When AuCu₄Al₅ (#12) is calculated with PET-OMat-S (machine-learned potential), the unit cell volume is 294.7 Å³ and the number of atoms in the cell is 20.
We ran r²SCAN on BaMg₂Au₂ (#139) and found that its volume of the unit cell is 252.4 Å³, its number of atoms in the cell is 10 and its volume per atom is 25.24 Å³.
When Si (#136) is calculated with r²SCAN, the unit cell volume is 275.4 Å³ and the number of atoms in the cell is 12.
We ran r²SCAN on Ti2MoNi9 (P4/mmm) and found that its cell volume is 138.4 Å³ and its number of atoms in the cell is 12.